Calculated properties

Calculations on BaOsCl<sub>6</sub> (space group P-1) with r2SCAN+rVV10 yield a volume of the unit cell of 210.2 Å³ and a number of formula units Z of 1. Calculations on Co<sub>2</sub>Rh<sub>9</sub>Pt (space group P4/mmm) with r2SCAN meta-GGA yield a cell volume V (12 atoms) of 162.6 Å³ and a volume per atom of 13.55 Å³. With DFT-LDA, we obtain for TiFeCoAl (space group F-43m) a volume of the conventional unit cell (16 atoms) of 183.2 Å³ and a volume per atom of 11.45 Å³. With rSCAN, we obtain for CsCl-type LaHg (space group Pm-3m) a unit cell volume (Z = 1) of 59.83 Å³ and a volume per atom of 29.91 Å³. With PET-MAD-S 1.6 (machine-learned potential), we obtain for Ti<sub>3</sub>VSi<sub>4</sub> (space group Pmmm) a unit cell volume (Z = 1) of 112.4 Å³ and a volume per atom of 14.05 Å³. Calculations on Sr<sub>3</sub>Ga<sub>2</sub>SnSi (space group Imm2) with PET-OMAD-S (machine-learned potential) yield a volume of the conventional unit cell of 392.5 Å³ and a number of atoms in the cell of 14. With optB88-vdW, we obtain for D023 TiAl3 (space group I4/mmm) a unit cell volume of 252.9 Å³ and a number of formula units Z of 4. With DFT (PBEsol), we obtain for BeHgCdTe<sub>3</sub> (space group Imm2) a unit-cell volume of 357.9 Å³ and a number of formula units Z of 2. With PBE+D3, we obtain for GaAlAsSb (space group Pmm2) a unit cell volume (4 atoms) of 105.9 Å³. Calculations on WC-type NbN with DFT (PBE) yield a unit cell volume of 22.00 Å³ and a number of atoms in the cell of 2. With r2SCAN meta-GGA, we obtain for La<sub>3</sub>MgN (space group Pm-3m) a volume of the unit cell of 139.0 Å³, a number of formula units Z of 1 and a volume per atom of 27.80 Å³. With r2SCAN meta-GGA, we obtain for Sc<sub>3</sub>Ni<sub>3</sub>Zn (space group Cmcm) a unit-cell volume of 446.0 Å³ and a number of formula units Z of 4. Calculations on SrPtAs<sub>2</sub>O<sub>5</sub> (space group C2/c) with r2SCAN+rVV10 yield a unit cell volume of 1110 Å³ and a number of formula units Z of 8. With rSCAN, we obtain for Ni<sub>2</sub>AuAl (space group P4/mmm) a cell volume of 50.91 Å³ and a number of atoms in the cell of 4. With r2SCAN+rVV10, we obtain for Zr<sub>2</sub>PtSb<sub>4</sub> (space group P2<sub>1</sub>/m) a conventional cell volume of 329.1 Å³ and a number of formula units Z of 2. With PET-MAD-S 1.6 (machine-learned potential), we obtain for BaSrPbF6 (space group Imm2) a volume of the unit cell (18 atoms) of 319.8 Å³. With PET-OMat-S (machine-learned potential), we obtain for Au<sub>4</sub>ZnGe<sub>2</sub> (space group P4/mmm) a conventional cell volume (7 atoms) of 131.6 Å³. With r2SCAN meta-GGA, we obtain for MgAl<sub>2</sub>SnN<sub>4</sub> (space group I-42m) a volume of the unit cell of 192.5 Å³ and a number of formula units Z of 2. Calculations on In<sub>3</sub>GaAlP<sub>5</sub> (space group R3m) with r2SCAN meta-GGA yield a volume of the conventional unit cell (hexagonal axes) of 706.6 Å³ and a number of atoms in the cell of 30. With PBE+D3(BJ), we obtain for zinc-blende BeO a conventional cell volume of 54.79 Å³, a number of formula units Z of 4 and a volume per atom of 6.849 Å³. With DFT-LDA, we obtain for NaBa<sub>4</sub>Sb<sub>3</sub>O<sub>12</sub> (space group Im-3m) a volume of the unit cell of 548.8 Å³ and a number of formula units Z of 2. Calculations on ScFe<sub>4</sub>Ga<sub>4</sub>Al<sub>4</sub> (space group I4/mmm) with r2SCAN meta-GGA yield a unit-cell volume (26 atoms) of 370.8 Å³ and a volume per atom of 14.26 Å³. Calculations on Ge<sub>2</sub>Si (space group P-3m1) with r2SCAN meta-GGA yield a volume of the conventional unit cell of 131.1 Å³ and a number of atoms in the cell of 6. Calculations on SrBaTi<sub>2</sub>O<sub>6</sub> (space group Pmm2) with MACE-MPA-0+D3(BJ) (machine-learned potential) yield a cell volume of 125.2 Å³ and a number of atoms in the cell of 10. Calculations on RhO2 (space group I41/amd) with DFT (PBEsol) yield a unit cell volume (12 atoms) of 140.3 Å³. With r2SCAN meta-GGA, we obtain for Mg<sub>6</sub>Pd<sub>2</sub>Zn (space group P-3m1) a conventional cell volume (9 atoms) of 159.9 Å³. Calculations on Hf<sub>4</sub>CN (space group Cmmm) with MS1 yield a volume of the unit cell of 187.4 Å³ and a number of atoms in the cell of 12. Calculations on Mg<sub>2</sub>Hg<sub>2</sub>S<sub>3</sub>Se (space group P3m1) with DFT (PBEsol) yield a unit cell volume of 198.2 Å³ and a number of formula units Z of 1. With r2SCAN meta-GGA, we obtain for CdIn<sub>2</sub>S<sub>2</sub>Se<sub>2</sub> (space group C2) a unit cell volume of 389.1 Å³ and a number of atoms in the cell of 14. With DFT (PBE), we obtain for spinel CdAl2O4 (space group Fd-3m) a cell volume V of 608.8 Å³ and a number of formula units Z of 8. With r2SCANh, we obtain for K2MnO4 (space group Pnma) a volume of the conventional unit cell (28 atoms) of 455.3 Å³. Calculations on BaSrW<sub>2</sub>O<sub>8</sub> (space group I-4) with PET-MAD-S 1.6 (machine-learned potential) yield a conventional cell volume of 376.9 Å³ and a number of formula units Z of 2.